Simulation summary

Q: What does r2SCAN+rVV10 give for BaLaAuSe2S (Cmcm, no. 63)?
A: The magnitude of the S quadrupole coupling constant is 13.0 MHz and the S NQR frequency ν_NQR (highest line) is 7.46 MHz.